Simulation summary

Zr5AgIn4 (space group P4/mmm) by r²SCAN → imaginary part of the dielectric constant due to interband transitions at 0.5 eV 66, imaginary part of the dielectric constant due to interband transitions at 0.75 eV 46, imaginary part of the dielectric constant due to interband transitions at 1 eV 34, imaginary part of the dielectric constant due to interband transitions at 1.25 eV 20, imaginary part of the dielectric constant due to interband transitions at 1.5 eV 16, imaginary part of the dielectric constant due to interband transitions at 2 eV 16